Calculated properties

Calculations on As12Be8P4PbSn7 (space group P1) with r²SCANh yield a cell volume V (Z = 1) of 691.5 Å³ and a volume per atom of 21.61 Å³.
With r²SCAN+rVV10, we obtain for Cl6ISe6W (space group P-1) a volume of the conventional unit cell of 386.8 Å³ and a number of formula units Z of 1.
Calculations on CaLu2Se4 (space group Pnma) with r²SCAN yield a cell volume V (Z = 4) of 722.7 Å³ and a volume per atom of 25.81 Å³.
Calculations on HfPt6Zn (space group P4/mmm) with r²SCAN yield a cell volume (8 atoms) of 123.4 Å³.
Calculations on CaHfO3 (space group R-3) with HSE yield a unit-cell volume (hexagonal axes, Z = 6) of 406.2 Å³.
Calculations on B4 MgS with DFT-LDA yield a volume of the unit cell of 89.72 Å³ and a number of atoms in the cell of 4.
With r²SCAN, we obtain for Al2Ga4InSb7 (space group R3m) a unit cell volume (hexagonal axes) of 1258 Å³ and a number of formula units Z of 3.
With r²SCAN+rVV10, we obtain for Ga3HfIr2Ru2 (space group I-42d) a cell volume V of 457.3 Å³ and a number of formula units Z of 4.
Calculations on Ta2C (space group R-3m) with r²SCAN yield a conventional cell volume (hexagonal axes, Z = 3) of 125.6 Å³.
Calculations on Ba2RuTaO6 (space group Fm-3m) with MACE-MPA-0 (machine-learned potential) yield a cell volume (Z = 4) of 553.2 Å³ and a volume per atom of 13.83 Å³.
Calculations on LuNi (space group Pnma) with MS2 yield a cell volume (8 atoms) of 144.9 Å³ and a volume per atom of 18.11 Å³.
Calculations on Sc2SiSe (space group Cmcm) with r²SCAN+rVV10 yield a volume of the unit cell (Z = 4) of 304.0 Å³.
With rVV10, we obtain for WMo3Te8 (space group Pmm2) a unit cell volume of 319.2 Å³ and a number of formula units Z of 1.
Calculations on CdCl5KMn (space group C2/c) with r²SCAN+U+rVV10 yield a unit cell volume of 872.6 Å³ and a number of atoms in the cell of 32.
With rVV10, we obtain for B2 HfIr (space group Pm-3m) a cell volume V of 36.33 Å³ and a number of atoms in the cell of 2.
With M06-SX, we obtain for Heusler InPd2Zr a unit cell volume of 288.6 Å³ and a number of formula units Z of 4.
With GGA-PBEsol, we obtain for Ti5CoSi2 (space group P-4m2) a unit cell volume of 111.9 Å³ and a number of atoms in the cell of 8.
Calculations on C6Li2N6RuZn (space group Fm-3m) with r²SCAN yield a cell volume (Z = 4) of 1180 Å³ and a volume per atom of 18.44 Å³.
Calculations on Li10Co5I24 (space group P-1) with r²SCAN+rVV10 yield a unit cell volume (39 atoms) of 1153 Å³ and a volume per atom of 29.57 Å³.
Calculations on AgBr2Rb (space group P4/mmm) with GGA-PBEsol yield a cell volume V of 122.9 Å³, a number of formula units Z of 1 and a volume per atom of 30.73 Å³.
With GGA-PBEsol, we obtain for Fe2GeO4 (space group Fd-3m) a volume of the unit cell of 580.6 Å³ and a number of formula units Z of 8.
Calculations on CeNi4Y (space group F-43m) with r²SCAN yield a cell volume V of 363.4 Å³ and a number of atoms in the cell of 24.
With r²SCAN, we obtain for Mg6ZnGa2 (space group P-62m) a unit cell volume (Z = 1) of 175.0 Å³ and a volume per atom of 19.44 Å³.
Calculations on C15H15Cl2N3O4 (space group P-1) with r²SCAN+rVV10 yield a cell volume V (Z = 2) of 792.5 Å³.